Calculated properties

PET-OMat-S (machine-learned potential) run on manganese telluride in Fm-3m, no. 225 (remark: not the ground state) finished: volume of the conventional unit cell (Z = 4) = 191.3 Å³
r²SCAN+SOC run on Li2BaCaSb2 in P-3m1 finished: unit cell volume = 168.0 Å³, number of atoms in the cell = 6
PET-OMat-S+D3(BJ) (machine-learned potential) run on lanthanum dititanate in Cmc21, no. 36 finished: cell volume V = 556.8 Å³, number of atoms in the cell = 44
DFT (r2SCAN) run on Ti5InAl4 in P4/mmm, no. 123 finished: unit cell volume = 166.3 Å³, number of formula units Z = 1, volume per atom = 16.63 Å³
DFT (r2SCAN) run on SnFe3Ge2 in P6/mmm, no. 191 finished: unit cell volume (Z = 1) = 94.45 Å³, volume per atom = 15.74 Å³
DFT (PBEsol) run on Pb3BeS2Se2 in R3m, no. 160 finished: volume of the unit cell (hexagonal axes) = 569.5 Å³, number of formula units Z = 3, volume per atom = 23.73 Å³
DFT (PBEsol) run on ideal beta-cristobalite GeO2 in Fd-3m finished: conventional cell volume (Z = 8) = 515.0 Å³
AM05 run on RbICl6 in R-3m, no. 166 finished: unit-cell volume (hexagonal axes) = 770.7 Å³, number of atoms in the cell = 24
DFT (r2SCAN) run on MgScRhPt in F-43m finished: conventional cell volume = 256.1 Å³, number of atoms in the cell = 16, volume per atom = 16.00 Å³
SevenNet-l3i5 (machine-learned potential) run on Pd2CoNiGe2 in P-4m2, no. 115 finished: unit cell volume (Z = 1) = 83.46 Å³, volume per atom = 13.91 Å³
r²SCAN+U+rVV10 run on TiCl2F in Immm, no. 71 finished: conventional cell volume = 162.1 Å³, number of formula units Z = 2
hybrid DFT (HSE06) run on Ga7N3Sb3As in P1, no. 1 finished: unit cell volume = 264.1 Å³, number of atoms in the cell = 14, volume per atom = 18.86 Å³
DFT (LDA) run on LaCoGa3 in I4mm, no. 107 finished: conventional cell volume = 179.1 Å³, number of formula units Z = 2
PET-OMat-S (machine-learned potential) run on rock-salt vanadium nitride finished: volume of the conventional unit cell (Z = 4) = 70.22 Å³, volume per atom = 8.777 Å³
DFT (r2SCAN) run on Rh2Sn6Ge in C2/m, no. 12 finished: volume of the conventional unit cell = 1598 Å³, number of atoms in the cell = 72
hybrid DFT (HSE06) run on LaZr2Sn in Cmcm, no. 63 finished: cell volume V = 448.8 Å³, number of atoms in the cell = 16